DFT results

Q: What does r²SCAN shifted to the HSE06 gap with spin–orbit coupling give for NaBiGe2Cl8 (P-1, #2)?
A: The refractive index at 589 nm (at 46° from c) is 2.14, the refractive index at 589 nm (at 45° from c) is 2.28 and the refractive index at 589 nm (at 37° from b) is 2.31.

Q: What does r²SCAN give for TiTa5W6 (Immm)?
A: The absorption of a small sphere in water (400 to 700 nm) is 14 μm²/μm³ and the absorption of a small sphere in water (700 to 1350 nm) is 4.8 μm²/μm³.

Q: What does r²SCAN give for Sr5Ge2N6 (C2/c, #15)?
A: The energy above hull is 0.0 meV/atom, the cohesive energy is 4.30 eV/atom and the density is 4.88 g/cm³.

Task: estimate the r²SCAN+rVV10 with HSE06 band edges result for a S vacancy defect (Vac_S) in YSbS3 (P21/m, #11) (site 2e at 0.46 0.25 0.33, in the growth that favours it most) (remark: further charges may be stable).
Answer: formation energy with Fermi level in mid gap 1.06 eV

Q: What does r²SCAN give for Li15Ta16O48 (R3, #146)?
A: The states at the Fermi level is 0.17 per eV per atom.

Q: What does PBEsol give for Cd3STe2 (Imm2)?
A: The lowest optical phonon at the zone centre (negative if imaginary) is 35.10 cm⁻¹.

Task: estimate the r²SCAN+rVV10 result for amorphous Si66B27Ca7 oxynitride with 19% N (remark: a learned potential made the glass).
Answer: electronic dielectric constant 2.56 and static dielectric constant 5.41

Q: What does r²SCAN+rVV10 give for amorphous indium gallium tin oxide (Ga/(In+Ga+Sn) = 0.23, Sn/(In+Ga+Sn) = 0.06) (remark: a learned potential made the glass)?
A: The electronic dielectric constant is 4.33 and the static dielectric constant is 17.0.

Q: What does r²SCANh give for half-Heusler DyNiSb (remark: 4f levels left out)?
A: The theoretical least direct gap is 1.67 eV.

Task: estimate the r²SCAN+rVV10 result for amorphous Si25Sb7Te68 (remark: a learned potential made the glass; this method failed its lab check; its conductivities tend to be low).
Answer: Allen-Feldman thermal conductivity (600 K) 0.116 W/(m K)

Task: estimate the PET-MAD-S 1.6 (machine-learned potential) result for Rb4BeP2 (R-3m).
Answer: lowest optical phonon at the zone centre (negative if imaginary) 42.33 cm⁻¹, mean lattice thermal conductivity at 300 K 0.851 W/(m K), lattice thermal conductivity across the c axis at 300 K 0.838 W/(m K), lattice thermal conductivity along the c axis at 300 K 0.876 W/(m K) and mean lattice thermal conductivity at 300 K with a single isotope of each element 0.852 W/(m K)

Task: estimate the Boltzmann equation in r²SCAN result for CaCoIO6 (P312, #149).
Answer: share of the lattice thermal conductivity that is tunnelling between modes at 300 K by the Boltzmann equation in r2SCAN 1.06 %, ratio of the best direction's lattice thermal conductivity to the worst's at 300 K by the Boltzmann equation in r2SCAN 2.93, lattice thermal conductivity in its worst direction at 300 K by the Boltzmann equation in r2SCAN 6.26 W/(m K), mean width of the phonons, as a share of their frequency, at 300 K by the Boltzmann equation in r2SCAN 0.69 %, mean lattice thermal conductivity at 300 K by the Boltzmann equation in r2SCAN 14.31 W/(m K) and mean lattice thermal conductivity in r2SCAN at 300 K in grains of 20 nm 5.16 W/(m K)